Computed values

rhombohedral MgCrCl6 in R-3 by DFT-LDA (remark: another spin order may be lower) → net magnetic moment 2.0 μB/formula unit
monoclinic Ba3SrU2O9 in C2 by r²SCAN+U → total spin moment 0.00 μB/formula unit
orthorhombic MnPt (platinum manganese) in Pmma by AM05+SOC → total spin moment 0.00 μB/formula unit
hexagonal Ir2CuB in P-6m2 by r2SCAN meta-GGA → net moment 0.00 μB per formula unit
orthorhombic NaLi3TiO4 in I222 by r²SCANh → total spin moment 0.00 μB per formula unit
Heusler Co2TiSn in Fm-3m by vdW-DF-cx → magnetic moment 2.0 μB/formula unit
BaTi4V6O24 in R-3 by r²SCAN+U → net moment per formula unit 0.00 μB
trigonal NiCoMnMo4B7N7SeS7Cl6 in P-3 by r²SCAN+rVV10 (remark: the magnetic order is undecided) → magnetic moment 0.00 μB per formula unit
monoclinic TiSb2S5 in C2/m by vdW-DF-cx → total magnetic moment per formula unit 0.00 μB
VNiPd2As2 in Pmc21 by r2SCAN meta-GGA → total magnetic moment per formula unit 0.00 μB
orthorhombic CsCdNpS3 in Cmcm by r²SCAN+rVV10 → net moment per formula unit 0.00 μB
cubic FeAu7 in Fm-3m by DFT-LDA (remark: not the ground state) → net magnetic moment 2.99 μB/formula unit
tetragonal Pd2Hg in I4/mmm by r²SCAN+rVV10 → net magnetic moment 0.00 μB per formula unit
Ba2ZnFeO6 in Fm-3m by r²SCAN+U → magnetic moment 4.01 μB per formula unit
tetragonal Cu2HgSiSe4 in I-42m by r2SCAN meta-GGA → magnetic moment per formula unit 0.00 μB
tetragonal CrVO4 (chromium(III) vanadate) in I41md by r²SCAN+U+rVV10 → magnetic moment 3.0 μB/formula unit